Computed values

With DFT-r2SCAN, we obtain for an O vacancy defect in glassy O0.6667Sn0.3333 (average over sites, Fermi level at the valence band maximum, referenced to the O2 molecule) (remark: the same calculation in HSE06 failed its lab check; a learned potential made the glass) a ΔH_f of the defect, charge state +2 of -0.71 eV and a ΔH_f of the defect, charge state 0 of 2.71 eV.
Calculations on Ta4Rh2C [Fd-3m] with DFT-r2SCAN yield an average volume per atom of 15.0 Å^3/atom.
With r2SCAN+D4, we obtain for CdSb2Br2 [R-3m] a total magnetic moment per atom of 0.00 μB/atom.
Calculations on Co2SiO4 [Pnma] with r2SCAN+U yield an electron effective mass m_e* along the b direction of 3.9 mₑ.